First-principles data

ScGaAl2N4 (P1, #1)
functional: evGW0@r2SCAN
calculated band gap: 4.80 eV

BiIn2CrO6 (R3)
functional: r2SCAN+U
elastic stiffness C15: -9.9 GPa